First-principles data

- Cd5OS4 (I-4m2), F_S center, 4f position, fractional coordinates 0, 0.5, 0.66: HSE06 (0/+) donor level above the valence band 1.72 eV, (0/+) donor level below the conduction band 0.02 eV